First-principles data

Td-Te₂W | r²SCAN + SOC (remark: The undoped crystal's own electrons and holes change the coefficient by 10 μV/K or more up to 10²⁰ per cm³ at 300 K, up to 10²¹ at 600 K and up to 10²¹ at 900 K, and the second set's often at heavier doping and lower temperature too. Those values, of which some even have their sign reversed, hang on the overlap, and on giving electrons and holes the same relaxation time. r2SCAN can close a real gap. HSE06 gives these bands no gap) | Seebeck coefficient S_c of the undoped material at 300 K -11 μV/K | Seebeck coefficient S_c of the undoped material at 600 K -6 μV/K | Seebeck coefficient S_c of the undoped material at 900 K -1 μV/K